formula; space group; functional; result
Pb7 Rh3; Im-3m; a learned potential, quasi-harmonic to first order, on a structure that the potential relaxed and DFT didn't; "direction-averaged linear CTE at 300 K (MLIP) 14.9 ppm/K; mean linear thermal expansion coefficient from 300 to 1000 K predicted by a machine-learning potential 15.1 ppm/K; Grüneisen parameter γ at 300 K (MLIP) 2.25; (∂P/∂T)_V at 300 K from a machine-learned interatomic potential 4.02 MPa/K; α_a(300 K) from a machine-learned interatomic potential 14.9 ppm/K; α_b (300 K, MLIP) 14.9 ppm/K"
Ge1 Li1 Lu1; P6_3/mmc; r²SCAN; "mass density 7.56 g/cm³; cohesive energy 3.99 eV/atom; DOS at the Fermi level 0.15 per eV per atom"